Computed values

r²SCAN gives LaSc2Rh (space group Pnma) a net magnetic moment of 0.00 μB/formula unit.
r²SCAN predicts that BaLa2Mn2O7 (space group I4/mmm) (remark: the magnetic order is undecided) has a net magnetic moment of 8.00 μB/formula unit.
GGA-PBE gives K2PdO2 (space group Immm) a net magnetic moment of 0.00 μB/formula unit.
HSE gives antifluorite beryllium carbide a net magnetic moment of 0.00 μB/formula unit.
r²SCAN gives ytterbium trihydride (space group Fm-3m) a net magnetic moment of 0.00 μB/formula unit.
GGA-PBEsol predicts that FeCo2 (space group P-3m1) has a net magnetic moment of 5.56 μB/formula unit.
r²SCAN+rVV10 gives lanthanum monosulfide (space group P63/mmc) a net magnetic moment of 0.00 μB/formula unit.
AM05 predicts that Re2Co2Pd2GaAl (space group P-4m2) (remark: another spin order may be lower) has a net magnetic moment of 3.02 μB/formula unit.
r²SCAN gives Gd4PdO7 (space group C2/m) (remark: other calculations of this phase find no net moment) a net magnetic moment of 28.00 μB/formula unit.
r²SCAN+rVV10 predicts that monoclinic germanium arsenide has a net magnetic moment of 0.00 μB/formula unit.
HSE06+D3 gives L10 TiRh (remark: in its own antiferromagnetic order) a net magnetic moment of 0.00 μB/formula unit.
HSE03 predicts that chromium sulfur bromide (space group Pmmn) has a net magnetic moment of 3.0 μB/formula unit.
r²SCAN predicts that Nb6ReAu (space group Pm-3) has a net magnetic moment of 0.00 μB/formula unit.
r²SCAN predicts that MoZn3 (space group Pm-3m) has a net magnetic moment of 0.00 μB/formula unit.
LDA (VWN) predicts that neptunium monophosphide (space group Fm-3m) has a net magnetic moment of 3.52 μB/formula unit.
r²SCAN+U predicts that LiMg8Mn2ScV3O15 (space group Cm) has a net magnetic moment of 0.00 μB/formula unit.